Computed values

[r²SCAN] Ba4Mn2Fe2O9 in P2, monoclinic: calculated bandgap = 1.04 eV
[DD-RSH-CAM with spin-orbit coupling] SrBeGe2S6 in P1, triclinic: calculated bandgap = 4.14 eV
[a study of an altermagnet's splitting in HSE06 (with r2SCAN+U's k-mesh correction)] Mn2SiO4 (manganese orthosilicate) in I-42d, tetragonal (remark: from a coarse k-mesh): HSE06 mean altermagnetic band splitting = 0.029 eV
[r²SCAN] CaCd2 in P6/mmm, hexagonal: ΔHf = -0.36 eV/atom
[the Bethe-Salpeter equation (on r2SCAN's bands)] Ti2O4·3H2O in C2, monoclinic: BSE-calculated electron–hole binding energy of the lowest-lying spin-singlet exciton = 1.320 eV, energy offset ΔE of the lowest optically bright exciton from the lowest singlet state = 0.000 meV, splitting between the lowest singlet and the first non-dark singlet = 0.000 meV, total oscillator strength density of the lowest-lying bright exciton = 0.57 per nm³, lowest bright exciton oscillator strength for optimally polarised light = 1.7 per nm³, E(S1) − E(T1) = 141.5 meV
[r2SCAN+rVV10] cubic antiperovskite Ca3SbN: ΔHf = -1.33 eV/atom
[r2SCAN+D3(BJ)] zinc-blende BeSe in F-43m: V/N = 17.0 Å³/atom
[PET-OMAD-S (machine-learned potential)] bcc niobium, at 3 GPa: polycrystalline P-wave velocity = 4.590 km/s, polycrystalline transverse sound velocity = 1.622 km/s, Debye temperature from elastic constants = 212.6 K [experiment: Nb (Im-3m) at ambient pressure: longitudinal speed of sound = 4.92 km/s (polycrystal, 293 K), transverse speed of sound = 2090 m/s, Debye temperature = 277 K (low-temperature limit)]
[PBEsol] D022 VNi3 in I4/mmm: incompressibility = 241 GPa
[r²SCAN] Ta2V3Ga in Cmcm: ΔHf = -0.20 eV/atom
[LAK] GaYN2 in P-4m2: V/N = 15.1 Å³/atom
[r2SCAN with spin-orbit coupling] Na3As (sodium arsenide) in P6_3/mmc, hexagonal: VBM spin splitting (r2SCAN) = 0.000 meV, r2SCAN-calculated Rashba SOC parameter α of the VB edge = 0.00 eV Å, r2SCAN spin splitting at the conduction band minimum = 0.000 meV, Rashba parameter at the conduction band minimum (r2SCAN) = 0.00 eV Å, valley splitting energy at the top of the valence band with the r2SCAN meta-GGA = 0.000 meV